Computed values

At the PET-OMAD-S (machine-learned potential) level, Cu2As (Fm-3m) shows a unit cell volume (Z = 4) of 177.8 Å³.
According to PBEsol, CoCuIn<sub>2</sub> (P4/mmm, #123) (remark: not the ground state) has a unit cell volume (4 atoms) of 61.85 Å³.
According to r²SCAN, Sr<sub>2</sub>ErGa<sub>2</sub> (P4/mbm, #127) has a cell volume of 304.9 Å³ and a number of atoms in the cell of 10.
At the r²SCAN level, LiInSe2 (P-4m2) shows a unit cell volume of 104.5 Å³, a number of formula units Z of 1 and a volume per atom of 26.12 Å³.
According to PET-MAD-S 1.6+D3(BJ) (machine-learned potential), ZnGeN<sub>2</sub> (R-3m, #166) has a unit cell volume (hexagonal axes, Z = 3) of 112.5 Å³ and a volume per atom of 9.374 Å³.
At the r2SCAN+SOC level, Hg<sub>2</sub>SeTe (R3m, #160) shows a conventional cell volume (hexagonal axes, 12 atoms) of 385.9 Å³.
According to r2SCAN+rVV10, BiCu(CO3)2 (Pna21) has a cell volume V (Z = 4) of 497.2 Å³.
At the PBEsol level, HfZrNi<sub>2</sub>Sn<sub>2</sub> (P-4m2, #115) shows a unit cell volume (6 atoms) of 110.9 Å³.
According to SevenNet-0 (machine-learned potential), Cu2NbSbO6 (R-3) has a cell volume (hexagonal axes, Z = 3) of 347.5 Å³.
At the rev-vdW-DF2 level, HfSe<sub>3</sub> (P2<sub>1</sub>/m, #11) shows a volume of the conventional unit cell (Z = 2) of 187.1 Å³.
According to r²SCAN, BaCa<sub>5</sub> (C2/m, #12) has a cell volume V (12 atoms) of 556.5 Å³.
According to MS-PBEl, Ca<sub>2</sub>LaSe<sub>3</sub> (Immm, #71) has a cell volume V (12 atoms) of 330.2 Å³.
At the rev-vdW-DF2 level, NbRe<sub>3</sub>S<sub>4</sub>Se<sub>4</sub> (P-6m2, #187) shows a conventional cell volume of 233.6 Å³ and a number of atoms in the cell of 12.
At the r²SCAN level, YCo4Ga (Cmmm) shows a unit cell volume (12 atoms) of 174.0 Å³.
At the r²SCAN level, Mg<sub>2</sub>LaCdP<sub>3</sub> (P6<sub>3</sub>/mmc, #194) shows a volume of the unit cell of 336.0 Å³ and a number of formula units Z of 2.
According to r²SCAN, TaSb (Pnma) has a conventional cell volume of 169.9 Å³, a number of formula units Z of 4 and a volume per atom of 21.24 Å³.
According to r2SCAN+U, FrFe<sub>2</sub>F<sub>6</sub> (I4<sub>1</sub>/amd, #141) has a unit cell volume of 586.4 Å³, a number of atoms in the cell of 36 and a volume per atom of 16.29 Å³.
At the N12 level, Rh<sub>2</sub>PtGa (P4/mmm, #123) shows a unit cell volume (4 atoms) of 56.37 Å³ and a volume per atom of 14.09 Å³.
At the r2SCAN+rVV10 level, Heusler Ni<sub>2</sub>MnGe (Fm-3m, #225) shows a cell volume V of 189.8 Å³ and a number of atoms in the cell of 16.
At the HSE06 level, Sr3Ni (P6322) shows a volume of the unit cell of 332.2 Å³ and a number of atoms in the cell of 8.
According to PBEsol, Ti<sub>4</sub>AgC<sub>3</sub> (P6<sub>3</sub>/mmc, #194) has a unit cell volume of 190.1 Å³, a number of atoms in the cell of 16 and a volume per atom of 11.88 Å³.
According to optB86b-vdW, rock-salt InN (Fm-3m) has a unit cell volume (Z = 4) of 102.5 Å³.
According to GFN1-xTB (tight binding), Ga<sub>5</sub>P<sub>4</sub>As (R-3m, #166) has a volume of the conventional unit cell (hexagonal axes, 30 atoms) of 563.2 Å³.
According to PET-MAD-S 1.6 (machine-learned potential), Li<sub>5</sub>HCl<sub>4</sub> (I4/mmm, #139) has a unit-cell volume of 313.7 Å³ and a number of atoms in the cell of 20.
At the PBEsol level, Hg4TeSeS2 (Cm) shows a unit-cell volume of 455.9 Å³, a number of atoms in the cell of 16 and a volume per atom of 28.50 Å³.
According to PET-MAD-S 1.6 (machine-learned potential), Li<sub>2</sub>Au<sub>5</sub> (C2/m, #12) has a conventional cell volume (Z = 2) of 230.8 Å³ and a volume per atom of 16.49 Å³.
According to r2SCAN+D4, BiOSe (C2/m, #12) has a unit cell volume of 244.1 Å³ and a number of formula units Z of 4.
According to WC, YHfSb (P4/nmm, #129) has a unit cell volume (Z = 2) of 146.2 Å³.
At the r2SCAN+rVV10 level, C<sub>9</sub>H<sub>6</sub>O (P2<sub>1</sub>2<sub>1</sub>2<sub>1</sub>, #19) shows a volume of the conventional unit cell of 638.1 Å³, a number of atoms in the cell of 64 and a volume per atom of 9.970 Å³.
At the PBEsol level, Al3PAs2 (P3m1) shows a cell volume V (Z = 1) of 132.4 Å³.
At the r²SCAN level, KRbRuS<sub>2</sub>Cl<sub>4</sub> (I-4m2, #119) shows a volume of the unit cell of 467.0 Å³ and a number of formula units Z of 2.
At the PBE level, Sc<sub>2</sub>InGa<sub>2</sub>N<sub>5</sub> (R-3m, #166) shows a unit cell volume (hexagonal axes) of 332.5 Å³ and a number of formula units Z of 3.